DFT results

compound & symmetry & case & functional & remark & result & observed \\
\hline
LiCu2VSe2S2 & P2 & - & hybrid DFT (HSE06) & - & density 3.625 g/cm³; mean distance to the nearest neighbour 2.266 Å; lattice constant a 5.524 Å; lattice constant b 5.526 Å; lattice constant c 6.116 Å; β of the conventional cell 92.78 ° & - \\
amorphous InSnAlO$_{x}$ (In:Sn:Al = 71:18:11) & - & - & r²SCAN+rVV10 & a learned potential made the glass & Cahill-Pohl minimum thermal conductivity at 300 K 0.90 W/(m K); Cahill-Pohl minimum thermal conductivity at high temperature 1.0 W/(m K); longitudinal speed of sound 5.02 km/s; transverse speed of sound 2.48 km/s & - \\
Nb2Te4O13 & P-1 & - & r²SCAN shifted to the HSE06 gap & - & refractive index at long wavelengths 2.16; electronic permittivity 4.67; refractive index at 589 nm 2.24; birefringence at long wavelengths 0.173; birefringence at 589 nm 0.193; Abbe number 21 & - \\
CuInTe$_{2}$ (copper indium telluride) & No. 160 & - & r²SCAN+rVV10 & - & energy of formation -0.28 eV/atom & CuInTe2 (I-42d): formation enthalpy -107.1 kJ/mol \\
Na$_{2}$WO$_{4}$ (sodium tungstate) & No. 227 & ion: Na, by: vacancy, directions: 1 & r²SCAN (on a learned potential's structures, which DFT didn't relax again where its forces were small, with any size correction from that potential's own relaxations) & - & migration barrier for Na by vacancies along the easiest path 0.61 eV & - \\
Ta$_{5}$CrFe$_{4}$ & No. 123 & - & DFT (r2SCAN) & - & permittivity at 633 nm (ε1) 9.1; permittivity at 633 nm (ε2) 28 & - \\
MgRhZn2 & I4/mmm & - & DFT (r2SCAN) & - & states at the Fermi level per eV per atom of its element (Rh 4d) 0.44; states at the Fermi level per eV per atom of its element (Zn 3d) 0.006 & - \\
Ba2Au15In2 & R-3m & - & DFT (r2SCAN) & - & resistivity times mean free path along worst axis 23.4 ×10⁻¹⁶ Ω m² & - \\
Ba$_{4}$Au$_{2}$AsP & No. 10 & - & DFT (PBEsol) & - & elastic Debye temperature 154.2 K & - \\
TaFeB$_{2}$ & No. 62 & - & DFT (r2SCAN) & - & elastic constant (C11) 489 GPa; elastic constant (C12) 151 GPa; elastic constant (C13) 128 GPa; elastic constant (C22) 560 GPa; elastic constant (C23) 168 GPa; elastic constant (C33) 541 GPa & - \\
Mg$_{5}$SeS$_{4}$(001) surface & No. 139 & outermost layer MgS, subsurface MgS, MgS and MgS and, on the other side, outermost layer MgSe, subsurface MgS & DFT (r2SCAN) & - & mean surface energy 0.39 J/m²; empty surface states below conduction bottom 0.15 eV; mean tensile surface stress averaged over directions 1.5 N/m & - \\
apatite-type Sr$_{10}$(PO$_{4}$)$_{6}$S & - & point defect Vac$_{Sr}^{0}$, under Sr-rich growth conditions, lattice site 2d (1/3, 2/3, 0.52) & DFT (r2SCAN) & - & unrelaxed formation energy 9.99 eV & - \\
LaIr$_{3}$Si$_{7}$(0001) surface & No. 167 & outermost layer 3 Si, subsurface Ir$_{3}$Si, from the bulk band edges & DFT (r2SCAN) & - & surface ionization energy 5.04 eV & - \\
LaAg$_{4}$In$_{8}$ & No. 139 & - & DFT (r2SCAN) & - & electrons per atom (filled shells, La 5d) 2.3; band centre from the Fermi level (filled shells, La 5d) -2.22 eV; electrons per atom (filled shells, La 4f) 0.2; band centre from the Fermi level (filled shells, La 4f) -1.03 eV; electrons per atom (filled shells, Ag 4d) 9.8; band centre from the Fermi level (filled shells, Ag 4d) -5.50 eV & - \\
Ba1.75Sr0.25SiO4 & Pnma & random alloy & hybrid DFT (HSE06) & - & calculated band gap 6.41 eV & - \\
LiLaPH & No. 129 & - & DFT (r2SCAN) & - & mean Bader basin volume (Li) 3.5 Å³; mean Bader basin volume (La) 21.4 Å³; mean Bader basin volume (P) 33.9 Å³; mean Bader basin volume (H) 8.9 Å³ & - \\